{"compound": "Mn2SnF6", "space_group": "C2/m", "method": "r²SCAN+U", "E_above_hull [meV/atom]": 75, "ρ_calc [g/cm3]": 4.00, "formation energy per atom including spin-orbit coupling [eV atom⁻¹]": -2.696}
{"compound": "PdSnS", "space_group": "Pca21", "method": "DFT (r2SCAN)", "E_above_hull [meV/atom]": 0.0, "cohesion energy [eV atom⁻¹]": 3.98, "ρ_calc [g/cm3]": 7.26, "formation energy per atom including spin-orbit coupling [eV atom⁻¹]": -0.539}
{"compound": "AmLaCl₄", "space_group": "C2/c, monoclinic", "method": "r²SCAN+rVV10", "E_above_hull [meV/atom]": 18, "cohesion energy [eV atom⁻¹]": 4.58, "ρ_calc [g/cm3]": 5.41, "formation energy per atom including spin-orbit coupling [eV atom⁻¹]": -2.518}
{"compound": "SnCrSrBaO₆", "space_group": "F-43m, cubic", "method": "r²SCAN+U", "E_above_hull [meV/atom]": 86, "ρ_calc [g/cm3]": 6.45, "formation energy per atom including spin-orbit coupling [eV atom⁻¹]": -2.533}
{"compound": "TaIrMgO₆", "space_group": "P4₂nm, tetragonal", "method": "DFT (r2SCAN)", "E_above_hull [meV/atom]": 75, "cohesion energy [eV atom⁻¹]": 5.93, "ρ_calc [g/cm3]": 8.22, "formation energy per atom including spin-orbit coupling [eV atom⁻¹]": -2.185, "binding energy per atom relative to free atoms (SOC included) [eV atom⁻¹]": 5.81}
{"compound": "ZnCaRbF₆", "space_group": "Imma, orthorhombic", "method": "DFT (r2SCAN)", "E_above_hull [meV/atom]": 31, "cohesion energy [eV atom⁻¹]": 4.02, "ρ_calc [g/cm3]": 3.70}
{"compound": "ZrCu₂Sr₂S₅", "space_group": "C2/m, monoclinic", "method": "DFT (r2SCAN)", "E_above_hull [meV/atom]": 0.0, "cohesion energy [eV atom⁻¹]": 4.83, "ρ_calc [g/cm3]": 4.44}
{"compound": "C7H5ClN4O", "space_group": "P21/c", "method": "r²SCAN+rVV10", "E_above_hull [meV/atom]": 482, "cohesion energy [eV atom⁻¹]": 4.86, "ρ_calc [g/cm3]": 1.67}
{"compound": "HgKF₆", "space_group": "P-1, triclinic", "method": "DFT (r2SCAN)", "E_above_hull [meV/atom]": 49, "cohesion energy [eV atom⁻¹]": 2.24, "ρ_calc [g/cm3]": 4.45, "formation energy per atom including spin-orbit coupling [eV atom⁻¹]": -1.442}
{"compound": "C₁₇H₁₉NO₂", "space_group": "Cc, monoclinic", "method": "r²SCAN+rVV10", "E_above_hull [meV/atom]": 175, "cohesion energy [eV atom⁻¹]": 4.90, "ρ_calc [g/cm3]": 1.30}
{"compound": "Mo₄TlK₅O₁₆", "space_group": "P2/m, monoclinic", "method": "DFT (r2SCAN)", "E_above_hull [meV/atom]": 0.0, "cohesion energy [eV atom⁻¹]": 4.98, "ρ_calc [g/cm3]": 4.06, "formation energy per atom including spin-orbit coupling [eV atom⁻¹]": -2.121}
{"compound": "IrPdSr₂O₆", "space_group": "C2/m, monoclinic", "method": "DFT (r2SCAN)", "E_above_hull [meV/atom]": 29, "cohesion energy [eV atom⁻¹]": 4.94, "ρ_calc [g/cm3]": 7.00, "formation energy per atom including spin-orbit coupling [eV atom⁻¹]": -1.765}
{"compound": "BaHfGeO5", "space_group": "C2/c", "method": "DFT (r2SCAN)", "E_above_hull [meV/atom]": 9, "cohesion energy [eV atom⁻¹]": 6.29, "ρ_calc [g/cm3]": 6.54, "formation energy per atom including spin-orbit coupling [eV atom⁻¹]": -2.979}
{"compound": "C₂₀H₁₀ClN₅OS", "space_group": "P-1, triclinic", "method": "r²SCAN+rVV10", "E_above_hull [meV/atom]": 286, "cohesion energy [eV atom⁻¹]": 5.47, "ρ_calc [g/cm3]": 1.61}
{"compound": "NbCdO₃F", "space_group": "P2₁/m, monoclinic", "method": "DFT (r2SCAN)", "E_above_hull [meV/atom]": 17, "cohesion energy [eV atom⁻¹]": 5.38, "ρ_calc [g/cm3]": 5.47}
{"compound": "KBaAmWO6", "space_group": "F-43m", "method": "DFT (r2SCAN)", "E_above_hull [meV/atom]": 28, "cohesion energy [eV atom⁻¹]": 5.81, "ρ_calc [g/cm3]": 7.65, "formation energy per atom including spin-orbit coupling [eV atom⁻¹]": -2.802}
{"compound": "CuSr₂Cl₆", "space_group": "P2₁/c, monoclinic", "method": "r²SCAN+U+rVV10", "E_above_hull [meV/atom]": 5, "ρ_calc [g/cm3]": 3.42}
{"compound": "PuTl₂RbBr₆", "space_group": "P2₁/c, monoclinic", "method": "r²SCAN+U", "E_above_hull [meV/atom]": 24, "ρ_calc [g/cm3]": 5.25}
{"compound": "C₁₈H₁₄I₂N₂O₂", "space_group": "P-1, triclinic", "method": "r²SCAN+rVV10", "E_above_hull [meV/atom]": 285, "cohesion energy [eV atom⁻¹]": 5.05, "ρ_calc [g/cm3]": 2.12, "formation energy per atom including spin-orbit coupling [eV atom⁻¹]": -0.057}
{"compound": "TlCdFe2Cl8", "space_group": "P1", "method": "r²SCAN+U+rVV10", "E_above_hull [meV/atom]": 69, "ρ_calc [g/cm3]": 3.61, "formation energy per atom including spin-orbit coupling [eV atom⁻¹]": -1.117}
{"compound": "Ti₁₁MgO₂₀", "space_group": "Pm, monoclinic", "method": "r²SCAN+U", "E_above_hull [meV/atom]": 1, "ρ_calc [g/cm3]": 3.85}
{"compound": "Ra₂CaB₂O₆", "space_group": "C2/m, monoclinic", "method": "DFT (r2SCAN)", "E_above_hull [meV/atom]": 0.0, "cohesion energy [eV atom⁻¹]": 6.16, "ρ_calc [g/cm3]": 6.34, "formation energy per atom including spin-orbit coupling [eV atom⁻¹]": -3.033}
{"compound": "K2Na2Sb2F10·3H2O", "space_group": "Cmcm", "method": "DFT (r2SCAN)", "E_above_hull [meV/atom]": 0.0, "cohesion energy [eV atom⁻¹]": 3.78, "ρ_calc [g/cm3]": 3.22, "formation energy per atom including spin-orbit coupling [eV atom⁻¹]": -2.169}
{"compound": "Cd₃MgCsAs₃", "space_group": "Pmm2, orthorhombic", "method": "r²SCAN+rVV10", "E_above_hull [meV/atom]": 1, "cohesion energy [eV atom⁻¹]": 2.45, "ρ_calc [g/cm3]": 5.52}